Compound	Symmetry	Functional	Remark	Result
Gd3Lu13O24	C2	r²SCAN and HSE06	signs depend on the cell's orientation	e34 component of the piezoelectric stress tensor 0.02 C/m2; e36 component of the piezoelectric stress tensor 0.00 C/m2
BaCu2SnSeS3	P1	r²SCAN+rVV10 and r²SCAN	signs depend on the cell's orientation	e31 component of the piezoelectric stress tensor 0.01 C/m2; e32 component of the piezoelectric stress tensor -0.02 C/m2; e33 component of the piezoelectric stress tensor 0.32 C/m2; e34 component of the piezoelectric stress tensor 0.02 C/m2; e35 component of the piezoelectric stress tensor -0.09 C/m2; e36 component of the piezoelectric stress tensor 0.10 C/m2
AuInSe2	I-42m	r²SCAN+rVV10 and r²SCAN	signs depend on the cell's orientation	e14 component of the piezoelectric stress tensor -0.01 C/m2; e36 component of the piezoelectric stress tensor -0.04 C/m2
BaAu2SnSe3S	P1	r²SCAN+rVV10 and r²SCAN	signs depend on the cell's orientation	e11 component of the piezoelectric stress tensor -0.12 C/m2; e12 component of the piezoelectric stress tensor -0.08 C/m2; e13 component of the piezoelectric stress tensor 0.09 C/m2; e14 component of the piezoelectric stress tensor -0.02 C/m2; e15 component of the piezoelectric stress tensor -0.06 C/m2; e16 component of the piezoelectric stress tensor -0.05 C/m2
Ga3AsSe3	Cm	r²SCAN+rVV10 and r²SCAN	signs depend on the cell's orientation	e11 component of the piezoelectric stress tensor 0.09 C/m2; e12 component of the piezoelectric stress tensor 0.13 C/m2; e13 component of the piezoelectric stress tensor 0.01 C/m2; e15 component of the piezoelectric stress tensor 0.09 C/m2; e24 component of the piezoelectric stress tensor 0.17 C/m2; e26 component of the piezoelectric stress tensor 0.13 C/m2
ordered Mg0.25Cd0.75Se	P-43m	r²SCAN+rVV10 and r²SCAN	signs depend on the cell's orientation	e14 component of the piezoelectric stress tensor 0.23 C/m2
Cd2ZnTe3	Cc	r²SCAN+rVV10 and r²SCAN	signs depend on the cell's orientation	e31 component of the piezoelectric stress tensor -0.04 C/m2; e32 component of the piezoelectric stress tensor -0.02 C/m2; e33 component of the piezoelectric stress tensor 0.07 C/m2; e35 component of the piezoelectric stress tensor 0.00 C/m2
ordered W0.5Mo0.5Se0.5S1.5	P3m1	r²SCAN+rVV10 and r²SCAN	signs depend on the cell's orientation	e15 component of the piezoelectric stress tensor 0.00 C/m2; e22 component of the piezoelectric stress tensor 0.00 C/m2; e31 component of the piezoelectric stress tensor 0.00 C/m2; e33 component of the piezoelectric stress tensor 0.00 C/m2